CrAu3 (Pm-3m) by LDA -> net moment per formula unit 4.43 μB